SrS (100) [Fm-3m]/Ba3In2O6 (001) [I4/mmm] junction; r²SCAN+rVV10; work of separation 1.32 J/m²; shortest distance across 2.53 Å; interface dipole 1.06 eV
Rb2Be2Si2O7 (Pnn2), holes; r²SCAN + spin-orbit coupling; highest power factor over relaxation time (300 K) 6.7 ×10¹⁰ W/(m K² s); highest power factor over relaxation time (600 K) 12 ×10¹⁰ W/(m K² s); highest power factor over relaxation time (900 K) 14 ×10¹⁰ W/(m K² s)
cubic LiOsSiTa (F-43m); HSE06; calculated band gap 1.05 eV
triclinic Al2Ca6Mg5O36Si11 (P1); r2SCAN; electron mass (at 18° from [111]) 0.43 m_e; electron mass (at 3° from [1−10]) 0.48 m_e; electron mass (at 10° from [11−1]) 0.50 m_e
orthorhombic CrMgO4V(121) slab (Imma); r2SCAN (remark: may be polar); surface energy 1.79 J/m²
monoclinic ordered NaAlSe0.5S1.5 (C2); r2SCAN; electron mass (at 11° from [10−1]) 0.32 m_e; electron mass (across that direction) 0.29 m_e
rhombohedral Co7La3Pd2 (R-3m), in the unit cell of La3Ir7Pd2; HSE06 (remark: doubtful: the cell isn't fully relaxed); magnetic moment 1.03 μB per atom
InAlP2 (P-4m2); r²SCAN with spin-orbit coupling; spin splitting at the valence edge in r2SCAN 0.000 meV; linear coefficient of the valence edge's spin splitting in r2SCAN 0.02 eV Å; share of Rashba's pattern in the valence edge's spins in r2SCAN 0.00 %; spin splitting at the conduction edge in r2SCAN 0.000 meV
rhombohedral ordered Hg0.75Cd0.25S0.25Se0.75 (R3m); SevenNet-l3i5 (machine-learned potential); volume 23.7 Å³ per atom
SrPdCu4 (P-6m2); RPA@r²SCAN; formation energy -0.22 eV per atom
tetragonal Co5Cr2Mn (I4/mmm); r2SCAN; states at the Fermi level 0.85 per eV per atom
monoclinic BaCu6O4 (P21/c), temperature: 300; Boltzmann equation in r²SCAN+U; mean lattice thermal conductivity in r2SCAN+U at 300 K 0.65 W/(m K); lattice thermal conductivity in its worst direction at 300 K by the Boltzmann equation in r2SCAN+U 0.57 W/(m K); ratio of the best direction's lattice thermal conductivity to the worst's at 300 K by the Boltzmann equation in r2SCAN+U 1.24; mean width of the phonons, as a share of their frequency, at 300 K by the Boltzmann equation in r2SCAN+U 6.07 %; share of the lattice thermal conductivity that is tunnelling between modes at 300 K by the Boltzmann equation in r2SCAN+U 55.81 %
chalcopyrite CdP2Sn; r²SCAN and r²SCAN+rVV10 (remark: signs depend on the cell's orientation); ions' part of the Pockels coefficient (r63) 0.56 pm/V; ions' part of the Pockels coefficient (r41) 0.56 pm/V
trigonal AgCl6KMo (P-31c); r²SCAN+U+rVV10; band centre from the valence band top (filled shells, Cl 3p) -2.71 eV
trigonal CdMg5Se6 (P31m); r2SCAN; density 3.668 g/cm³; mean distance to the nearest neighbour 2.580 Å; lattice constant a 7.342 Å; lattice constant c 6.864 Å; mean distance from Cd to its 4 nearest neighbours 2.658 Å; mean distance from Mg to its 4 nearest neighbours 2.575 Å
tetragonal AuLa2Zn7 (P-4m2); r2SCAN; unscreened plasma energy of free electrons 4.40 eV; least unscreened plasma energy over polarisations 3.69 eV; lowest plasmon 12.13 eV; plasmonic quality −ε1/ε2 at 633 nm 0.74; sunlight absorbed by an opaque piece 33 %; daylight through a 10 nm film 31 %
rhombohedral Ag4LaMg2Sc (R-3m); r2SCAN; plasma frequency 4.17 eV; rms Fermi velocity 4.20 ×10⁵ m/s; resistivity times mean free path 13.4 ×10⁻¹⁶ Ω m²; lowest plasma frequency 3.60 eV; highest plasma frequency 4.42 eV; resistivity times mean free path along best axis 12.2 ×10⁻¹⁶ Ω m²
monoclinic AlAuCs2H6 (Cm); PET-OMat-S (machine-learned potential); formation energy -0.25 eV per atom
trigonal AsBiCaO6 (P312), -1% (11-20) biaxial strain; PBEsol; static dielectric constant 12.1
trigonal O15Sr5Ta4 (P-3m1), conduction-band electrons; HSE06 + spin-orbit coupling; highest power factor over relaxation time (with a coefficient of at least 100 microvolt per K, 300 K) 4.2 ×10¹⁰ W/(m K² s)
monoclinic AsSeTe (C2/m); GW (G₀W₀@r²SCAN); calculated band gap 0.72 eV
hexagonal C2SSbZr4(11-20) slab (P-6m2), 6.8 Å thick; PBEsol; work function 3.62 eV
rhombohedral Co17Th2; r2SCAN; field gradient Vzz (Th) 11.5 ×10²¹ V/m²; field gradient's asymmetry (Th) 0.00; quadrupole coupling size (Th) 867 MHz; highest NQR line (Th) 260 MHz
triclinic AgCu6Mo5O24V (P1); r²SCAN+U; bulk modulus 67 GPa